DFT results

compound; symmetry; case; functional; remark; result
trigonal C₆FeN₆Sn₂; P-3, #147; -; r²SCAN+rVV10; -; "Pugh's ductility index (B/G) 1.34; longitudinal speed of sound 3.80 km/s; shear wave velocity 2.32 km/s; average sound velocity 2.57 km/s; Θ_D 307 K; minimal lattice thermal conductivity (k_min) 0.76 W/(m K)"
Sc2Se2S; C2/m; -; r²SCAN+rVV10; -; bulk modulus B_0 58 GPa
dicesium tin hexaiodide double perovskite; -; -; r²SCAN; -; r2SCAN gap without SOC 0.29 eV
BaBi2O4; R-3m; -; r²SCAN+rVV10; -; "2p orbital population per O atom (occupied states) 5.1; O 2p-band center vs. VBM (occupied states) -2.07 eV"
Pm-3m CsBr(110) on P-4m2 Si3Ge(110) [diamond structure (100)], fit 2; -; -; r²SCAN+rVV10; -; "ideal work of separation (W_sep) 0.303 J/m²; shortest distance across the interface 2.41 Å; interface dipole potential -0.924 eV"
L12 FePd₃; Pm-3m, #221; +4.5% biaxial strain parallel to (110), zero out-of-plane strain; r²SCAN; without LO-TO splitting; top zone-centre optical mode 197 cm⁻¹
cubic In₂O₇Pt₂; Fd-3m, #227; n-type conduction; r²SCAN+SOC; -; "maximum S²σ/τ at 300 K 19 ×10¹⁰ W/(m K² s); maximum S²σ/τ at 600 K 26 ×10¹⁰ W/(m K² s); maximum S²σ/τ at 900 K 27 ×10¹⁰ W/(m K² s)"
Mg5HfPd6; Immm; -; r²SCAN; -; volume 16.2 Å3/atom
PrPd2As2; I4/mmm; -; r²SCAN; -; volume 19.3 Å3/atom
cubic AlCaGaLa; F-43m, #216; -; GGA-PBEsol; -; volume 25.2 Å3/atom
beta-niobium monohydride; -; -; GGA-PBEsol; -; volume 10.1 Å3/atom
rhombohedral Al₂O₆PbZr; R3, #146; -; LDA; doubtful: it includes the strain energy of another functional's geometry; formation enthalpy -2.97 eV atom⁻¹
cubic K₃N₁₁P₆; P4₁32, #213; carbon substitutional on nitrogen, Wyck. 8c, x/a = 0.2, y/b = 0.2, z/c = 0.2; r²SCAN with HSE06 band edges; -; "number of unpaired spins in charge state +1 0.00; number of unpaired spins in charge state 0 1; number of unpaired spins in charge state -1 0.00"
monoclinic CrCs₃F₆; C2/m, #12; -; r²SCAN+U; -; "ΔE_hull 0.0 meV per atom; theoretical density 4.50 g cm⁻³"
Mg3SeS2; Cc; -; r²SCAN; -; "electron density-of-states effective mass 0.26 m_0; N_c at 300 K 3.3e+18 cm⁻³; energy distance from the lowest conduction band to the next 1.48 eV; hole effective mass 1.7 m_0; hole DOS effective mass 4.5 m_0; N_v at 300 K 2.4e+20 cm⁻³"
monoclinic Co₃CrP₄; Pm, #6; -; r²SCAN; -; "shear modulus G 125 GPa; E-modulus 301 GPa; Poisson's ratio ν 0.21; theoretical density 6.37 g cm⁻³; B 166 GPa; universal elastic anisotropy index 0.37"
AgAsTeO6; P-31c; self-trapped hole; r²SCAN; -; "self-trapping energy 0.24 eV; energy level above the valence band maximum 0.65 eV; strain energy of the distorted lattice 0.41 eV"
CaLa3Se4; Pm-3m; neutral Se vacancy (next to 6 La), 32-atom cell, from the pure elements; GGA-PBEsol; -; defect formation energy 4.67 eV
tetragonal Ga₂In₅N₇; I-4m2, #119; -; GGA-PBEsol; -; lowest zone-centre optic mode frequency (negative when imaginary) 62.27 cm⁻¹
orthorhombic IrO₃Sr₂; Immm, #71; -; r²SCAN; -; "ε_2^inter(3 eV) 2.2; ε_2^inter(5 eV) 1.6"
cubic CuNbPtZn; F-43m, #216; -; r²SCAN; -; calculated electronic band gap E_g with SOC included 0.00 eV
tetragonal Br₁₀K₃ORe₂; I422, #97; -; r²SCAN+rVV10; -; bulk modulus B_0 20 GPa
orthorhombic CrSb₃Yb; Pbcm, #57; -; r²SCAN; -; formation enthalpy -0.49 eV atom⁻¹
monoclinic Ag₃Ca₃Ga; C2/m, #12; -; r²SCAN; -; "minimum Ag–Ga interatomic distance 2.58 Å; smallest silver–silver separation d_min 2.78 Å; minimum Ca–Ag interatomic distance 3.14 Å"